DFT results

Co₇PN [F4̄3m] by PBE => maximum local moment m_max 1.95 μB, spontaneous magnetization 1.05 T, unsigned degree of spin polarisation at EF 41 %, min(E_non-FM) − EFM 25 meV per magnetic atom
TiFeBe₄ [P6̄m2] by r2SCAN => maximum local moment m_max 1.99 μB, spontaneous magnetization 0.00 T, unsigned degree of spin polarisation at EF 0.0 %, min(E_non-FM) − EFM -91 meV per magnetic atom